| formula | theory | remark | static dielectric constant ε0 |
|---|---|---|---|
| amorphous Si34Zr3.4O38.2N24.4 | r²SCAN | a learned potential made the glass | 6.448 |
| a-Sn–Ga–Al–O (18.8 at.% Sn, 14.5 at.% Ga, 2.9 at.% Al and 63.8 at.% O) | r²SCAN | a learned potential made the glass | 12.599 |